Calculated properties

ordered Cs<sub>0.5</sub>K<sub>0.5</sub>H [P4/mmm, #123]
functional: DFT (PBEsol)
remark: doubtful: the cell and its end members may not have kept one structure
energy of mixing from KH and CsH in the Fm-3m structure: 37.71 meV/atom